DFT results

| crystal | symmetry | functional | result |
|---|---|---|---|
| Zn<sub>2</sub>Cu<sub>3</sub>Pd<sub>3</sub> | Pmmm | r²SCAN | unit cell volume 105.8 Å³; number of atoms in the cell 8 |
| Ca<sub>3</sub>PI<sub>3</sub> | I4<sub>1</sub>32 | r²SCAN | unit-cell volume 1897 Å³; number of atoms in the cell 56; volume per atom 33.88 Å³ |
| ZnGdCsTe<sub>3</sub> | Cmcm | HSE06 | unit cell volume (Z = 4) 907.9 Å³ |
| W<sub>2</sub>VTa | P4/mmm | vdW-DF-cx | volume of the conventional unit cell (Z = 1) 62.28 Å³; volume per atom 15.57 Å³ |